| Compound | Space group | Case | Functional | 3rd-order/2nd-order force ratio in percent for thermal displacements with classical statistics | Percentage of the inverse lifetime of heat-carrying phonons due to four-phonon collisions | Coherences' conductivity κ_C as a percentage of total lattice thermal conductivity |
|---|---|---|---|---|---|---|
| Te2SeO7 | Pmn2_1 | at 300 kelvin | r2SCAN+rVV10 | 15 | 16 | 15 |